Calculations on WTeO6 (space group P-3) with GW (G0W0 from PBE) yield a median optical transition energy of 6.184 eV.
Calculations on rhombohedral YNaK<sub>2</sub>Cl<sub>6</sub> (space group No. 148) ((0001) in-plane biaxial strain of -3%) with PBEsol yield a median optical transition energy of 9.259 eV, a strain-induced change in total energy of 6.674 meV atom⁻¹ and a mean in-plane stress (negative in compression) of -1.069 GPa.
With HSE06+BSE, we obtain for GeTiO3 (space group Pm-3m) a median optical transition energy of 4.915 eV.
With r²SCAN, we obtain for SrPdH6 (space group R-3m) (on the lattice of SrNiH6) a median optical transition energy of 5.008 eV.
Calculations on PbSe2 (space group Pnnm) with HSE06 yield a median optical transition energy of 4.292 eV.
With HSE06, we obtain for Na5AgAs2 (space group C2/m) a median optical transition energy of 3.769 eV.
With PBEsol, we obtain for hexagonal YSeH (space group No. 187) a median optical transition energy of 4.924 eV.
With mTASK, we obtain for monoclinic Ag<sub>6</sub>Si<sub>2</sub>O<sub>7</sub> (space group No. 13) (remark: doubtful: the cell may not be fully relaxed) a median optical transition energy of 7.300 eV.
With PBEsol, we obtain for SrGeP2O8 (space group C2/m) (-1.2% biaxial strain in the (001) plane) a median optical transition energy of 11.64 eV, a strain-induced change in total energy of 2.903 meV atom⁻¹ and a mean in-plane stress (negative in compression) of -2.818 GPa.
Calculations on Heusler SnFe<sub>2</sub>Ti (space group No. 225) with mBEEF yield a median optical transition energy of 2.690 eV.
With rev-vdW-DF2, we obtain for NaNCO (space group Pm) a median optical transition energy of 6.813 eV.
With HSE06, we obtain for tetragonal Ti<sub>3</sub>Bi<sub>4</sub>O<sub>12</sub> (space group No. 139) (P = 5 GPa) (remark: doubtful: the result may have an error that comes from the set-up or the analysis) a median optical transition energy of 7.508 eV.
With PBEsol, we obtain for orthorhombic Y<sub>2</sub>S<sub>3</sub> (space group No. 70) (using the Sc<sub>2</sub>S<sub>3</sub> cell parameters) a median optical transition energy of 4.514 eV.